## Ti$_{3}$AlO [Cmcm, no. 63]
PBEsol results
cell volume V: 269.3 Å³
number of atoms in the cell: 20
volume per atom: 13.46 Å³

## NaTaO$_{2}$S [P4/mmm, no. 123]
PET-OMat-S (machine-learned potential) results
cell volume V: 77.94 Å³
number of atoms in the cell: 5

## Hg$_{3}$Te$_{2}$At$_{2}$ [R-3m, no. 166]
r²SCAN+rVV10 results
cell volume V (hexagonal axes): 787.5 Å³
number of atoms in the cell: 21

## GaAlI$_{4}$ [I-4, no. 82]
r²SCAN+rVV10 results
cell volume V: 493.1 Å³
number of formula units Z: 2

## caesium hexachlorotantalate [P6$_{3}$mc, no. 186]
HSEsol results
cell volume V (16 atoms): 553.3 Å³

## KSi$_{2}$N$_{3}$ [C2/c, no. 15]
HSE06 results
cell volume V (Z = 4): 291.6 Å³
volume per atom: 12.15 Å³

## Al$_{3}$GaGe$_{4}$Se$_{4}$ [C2/m, no. 12]
rVV10 results
cell volume V: 1218 Å³
number of formula units Z: 4

## α-manganous sulfide [Fm-3m, no. 225]
r²SCAN results
cell volume V: 138.0 Å³
number of atoms in the cell: 8
volume per atom: 17.25 Å³

## In$_{2}$PN [P-4m2, no. 115]
revPBE results
cell volume V (Z = 1): 85.01 Å³

## BaAg2SiSe4 [I222]
r²SCAN results
cell volume V: 423.6 Å³
number of formula units Z: 2
volume per atom: 26.48 Å³

## boron nitride [Fmm2, no. 42]
GFN1-xTB (tight binding) results
cell volume V: 74.28 Å³
number of formula units Z: 4

## Ni$_{2}$GeSi [Pmc2$_{1}$, no. 26]
PET-OMat-S (machine-learned potential) results
cell volume V: 103.1 Å³
number of formula units Z: 2

## CaCoRuGe$_{2}$ [I-4m2, no. 119]
HSE06 results
cell volume V: 170.4 Å³
number of formula units Z: 2

## AsTaF$_{8}$ [Cmmm, no. 65]
PET-MAD-S 1.6+D3(BJ) (machine-learned potential) results
cell volume V (20 atoms): 281.3 Å³

## Ca$_{3}$RuO$_{6}$ [C2/m, no. 12]
PBEsol results
cell volume V (Z = 2): 254.6 Å³
volume per atom: 12.73 Å³

## CoNi [P-6m2, no. 187]
PBEsol results
cell volume V: 20.72 Å³
number of formula units Z: 1
volume per atom: 10.36 Å³

## LaCoNiGa$_{5}$ [Imm2, no. 44]
HSE06 results
cell volume V: 269.8 Å³
number of atoms in the cell: 16

## Ir$_{2}$InGe [P4/mmm, no. 123]
r²SCAN results
cell volume V: 62.27 Å³
number of formula units Z: 1
volume per atom: 15.57 Å³

## silver zinc phosphate [I-4, no. 82]
MS0 results
cell volume V: 201.1 Å³
number of atoms in the cell: 14

## Ti$_{4}$Mn$_{4}$VFe$_{3}$Al$_{4}$ [P-43m, no. 215]
r²SCAN results
remark: doubtful
cell volume V: 224.2 Å³
number of atoms in the cell: 16

## TiNb$_{5}$ [Cmmm, no. 65]
SevenNet-l3i5 (machine-learned potential) results
remark: doubtful: it relaxed to a cell whose proportions differ from the given one's by over 8%
cell volume V: 216.9 Å³
number of formula units Z: 2

## ZrAgZn [P-62m, no. 189]
PET-MAD-S 1.6 (machine-learned potential) results
cell volume V (9 atoms): 164.0 Å³
volume per atom: 18.22 Å³

## Ga$_{5}$AlAs$_{6}$ [Cm, no. 8]
PBE+D3 results
cell volume V (Z = 2): 568.8 Å³

## LaYCO [R3m, no. 160]
PBEsol results
cell volume V (hexagonal axes): 200.3 Å³
number of atoms in the cell: 12